Simulation summary

We ran r2SCAN on La3Zn4Al4 (space group Immm) and found that its ρλ along the worst axis is 39.6 ×10⁻¹⁶ Ω m² and its transport spin polarisation is 9 %.